KBaNbO4 [C2/m, no. 12] by HSE06 => calculated band gap 5.87 eV
Cs3Mn4Fe2Sb6 [C2/m] by r2SCAN => magnetic moment per atom 0.00 μ_B/atom
LiSnN [P6_3mc, no. 186] by vdW-DF-cx => magnetic moment per atom 0.00 μ_B/atom
KLiTe [P4/nmm, no. 129], +2% uniaxial strain along [001] by HSE06 => calculated lowest direct band-gap energy E_dir 3.181 eV
fluorite-type cobalt disilicide [Fm-3m, no. 225] by r2SCAN => modulus of elasticity in shear 80 GPa, elastic modulus 211 GPa [expt.: Young's modulus = 160 GPa]
ScGaPAs [R3m, no. 160], on the lattice of InGaPAs by LDA => calculated lowest direct band-gap energy E_dir 1.201 eV
SrSi2 (strontium disilicide) [R-3m, no. 166] by PBEsol => minimum optical phonon frequency ω_min at the Γ point (imaginary modes negative) 127.9 cm-1, phonon-limited in-plane resistivity ρ_ab at 300 K 39.37 micro-ohm cm, phonon-limited resistivity along the c axis at 300 K 25.55 micro-ohm cm, electron-phonon coupling constant λ 0.144, electron mean free path λ (300 K) 15.16 nm
half-Heusler MgNiSb by PBEsol => bulk modulus 93 GPa
BaLu2ZnO5 [P4/mbm, no. 127] by r2SCAN => mass density 8.88 g/cm3, E_compound − E_competing phases 120 meV atom⁻¹, cohesive energy (E_coh) 5.96 eV per atom
Ti2Cu2SiP [P4mm, no. 99] by r2SCAN => V/N 13.4 Å³ per atom
BaSrMn2O6 [P6_3/mmc, no. 194] by PBEsol+DMFT at 600 K => magnetic-ion share of the DMFT DOS at the gap edge where that share is smaller (0 if gapless or if a wide band sets the gap) 63 %, DMFT lasting moment m averaged over the Mn sites 2.9 μ_B
La4O4TeS [P4/mmm, no. 123] by r2SCAN+rVV10 => magnetic moment per atom 0.00 μ_B/atom